First-principles data

VASP (HSE06 on PBE+U geometries) gives Ga22In14N36:Hg (4 nm thick) a log10 of the Shockley–Read–Hall lifetime of -4.23 s and a log₁₀ η_IQE (J = 10 A/cm²) of 1.88 %.